According to DFT (PBEsol), AlMnCrMo (space group F-43m) has a volume of the conventional unit cell (16 atoms) of 204.4 Å³.
According to PET-OMat-S (machine-learned potential), Cu2NaK3As2 (space group Pm) has a cell volume V of 215.3 Å³ and a number of formula units Z of 1.
According to MACE-MPA-0 (machine-learned potential), Zr2InTlO6 (space group Amm2) has a unit-cell volume (Z = 2) of 421.3 Å³.
At the DFT (r2SCAN) level, SnCu2Ba (space group R-3m) shows a volume of the conventional unit cell (hexagonal axes, 12 atoms) of 298.1 Å³.
At the OFR2 level, Rh10SnPb (space group C2/m) shows a cell volume (24 atoms) of 352.5 Å³ and a volume per atom of 14.69 Å³.
According to DFT (PBEsol), SnTiSrPbO6 (space group P4/mmm) has a conventional cell volume of 254.0 Å³ and a number of formula units Z of 2.
At the DFT (PBE) level, AlGaIn3N5 (space group Cm) shows a volume of the unit cell of 278.8 Å³ and a number of formula units Z of 2.
At the hybrid DFT (HSE06) level, PbSc2 (space group P6_3/mmc) shows a unit cell volume (6 atoms) of 140.3 Å³.
According to SevenNet-0 (machine-learned potential), Ba2HfZrO6 (space group Fm-3m) has a cell volume of 604.5 Å³ and a number of formula units Z of 4.
At the r²SCAN+D3(BJ)-ATM+SOC level, ZrHfCN (space group Pmm2) shows a unit-cell volume of 97.62 Å³ and a number of atoms in the cell of 8.
At the PET-OMat-S (machine-learned potential) level, L10 PtNi shows a cell volume (Z = 1) of 26.63 Å³.
According to DFT (PBEsol), KHCl2 (space group I4/mcm) has a unit cell volume (Z = 4) of 369.8 Å³.
According to r²SCAN+U, TcTiO4 (space group Cmmm) has a volume of the conventional unit cell of 388.1 Å³ and a number of atoms in the cell of 36.
According to EAM (force field), fcc titanium has a cell volume V (4 atoms) of 71.72 Å³ and a volume per atom of 17.93 Å³.
According to DFT (r2SCAN), Ba2Sb (space group I4/mmm) has a unit cell volume of 521.4 Å³ and a number of formula units Z of 4.
At the DFT (PBEsol) level, Al5In2As4P3 (space group R3m) shows a unit cell volume (hexagonal axes, Z = 3) of 973.1 Å³.
According to PBE+D3(BJ), cubic indium arsenide (space group F-43m) has a unit cell volume (Z = 4) of 229.0 Å³.
At the PET-OMat-S (machine-learned potential) level, YbPd2Pt (space group P4/mmm) shows a unit cell volume (4 atoms) of 68.20 Å³.
According to r²SCAN+rVV10, Ni13Co3 (space group Amm2) has a unit cell volume (Z = 2) of 334.1 Å³ and a volume per atom of 10.44 Å³.
According to DFT (r2SCAN), zircon-type hafnium silicate has a conventional cell volume (Z = 4) of 258.7 Å³ and a volume per atom of 10.78 Å³.
At the DFT (PBE) level, GeSi2N4 (space group P21/m) shows a volume of the conventional unit cell of 158.2 Å³ and a number of atoms in the cell of 14.
According to DFT (PBE), Co3Mn (space group Pm-3m) (remark: doubtful) has a unit cell volume of 41.34 Å³ and a number of formula units Z of 1.
According to DFT (r2SCAN), RhPd3La4 (space group P-1) has a cell volume V of 402.1 Å³, a number of atoms in the cell of 16 and a volume per atom of 25.13 Å³.
At the MS2 level, LiF (space group Fm-3m) shows a cell volume V of 63.36 Å³, a number of formula units Z of 4 and a volume per atom of 7.920 Å³.
At the HISS level, ZnRb2Cl2Br2 (space group I4/mmm) shows a unit cell volume of 425.0 Å³ and a number of atoms in the cell of 14.
According to DFT (r2SCAN), VMgLiO4 (space group Cmcm) has a volume of the conventional unit cell of 299.6 Å³ and a number of atoms in the cell of 28.
According to r²SCAN+rVV10, CuYBaTe3 (space group Cmcm) has a cell volume (Z = 4) of 740.6 Å³.
According to DFT (PBEsol), InGaAs2 (space group P3m1) has a cell volume of 305.0 Å³ and a number of formula units Z of 3.
At the DFT (PBE) level, NiAs-type aluminum phosphide shows a volume of the unit cell (Z = 2) of 64.94 Å³ and a volume per atom of 16.23 Å³.
At the DFT (r2SCAN) level, W17Ta5GeSb (space group P4mm) shows a cell volume V of 397.4 Å³, a number of formula units Z of 1 and a volume per atom of 16.56 Å³.
At the revPBE level, NbTa2N3 (space group P-6) shows a unit cell volume (6 atoms) of 70.06 Å³.
At the N12 level, MgHgSe2 (space group Cm) shows a conventional cell volume (16 atoms) of 440.1 Å³.